Calculated properties

compound & symmetry & method & Debye-averaged speed of sound [km s⁻¹] & highest acoustic velocity v_max over all propagation directions [km s⁻¹] & min. single-crystal sound speed (all directions) [km s⁻¹] & longitudinal acoustic impedance of the polycrystalline aggregate [MRayl] & minimum lattice thermal conductivity at 300 K (Cahill model) [W/m·K] \\
\hline
delafossite CuAlO2 & R-3m & r2SCAN & 4.48 & 10.79 & 2.85 & 39.7 & 1.45 \\
CuMg2GaSe4 & I-42m, No. 121 & r2SCAN & 2.52 & 4.79 & 1.72 & 19.4 & 0.57 \\
AgMg2InS4 & Cm, No. 8 & r²SCAN+rVV10 & 2.41 & 4.89 & 2.00 & 16.7 & 0.57 \\